Calculated properties

InGa2Al3P6 (P3m1) / vdW-DF3-opt2 / unit-cell volume (Z = 1) 256.9 Å³ / volume per atom 21.41 Å³